Calculations on palmierite-type Nb2Ba3O8 (space group R-3m, No. 166) with hybrid DFT (HSE06) yield a high-frequency relative permittivity of 3.42, an index of refraction of 1.85, a Δn of 0.033, an optical reflectivity at photon energies below Eg of 0.089 and an electronic polarizability volume of 24.1 Å³ per formula unit.
Calculations on triclinic CoGd6Cl10 (space group P-1, No. 2) with r2SCAN+rVV10 yield a bulk modulus of 23 GPa.
With r2SCAN+rVV10, we obtain for tetragonal CdKP (space group P4/nmm, No. 129) an electron effective mass in the ab plane of 0.15 mₑ and an electron effective mass along c of 0.19 mₑ.
With hybrid DFT (HSE06), we obtain for tetragonal Al5Pd4Co (101) (space group P4/mmm, No. 123) (8.7 Å thick film) (remark: doubtful) an electron work function of 4.2 eV.